Simulation summary

Compound & Symmetry & System & Functional & Result \\
\hline
Zn2(PO4)(OH) & #2 & conduction-band electrons & r2SCAN + spin-orbit coupling & Seebeck coefficient (1e+18 cm⁻³ doping, 900 K) -528 uV/K; Seebeck coefficient (1e+19 cm⁻³ doping, 900 K) -331 uV/K; Seebeck coefficient (1e+20 cm⁻³ doping, 900 K) -150 uV/K \\
Sc2Pd3Si5 & #72 & - & r²SCAN & unscreened Drude plasma energy 3.30 eV; minimum Drude plasma frequency over polarization directions 2.57 eV; lowest bulk plasmon energy 17.48 eV; solar-weighted absorptance of an optically thick sample 44 %; VLT (10 nm film) 22 %; spectral extent of optical hyperbolicity 0.00 eV \\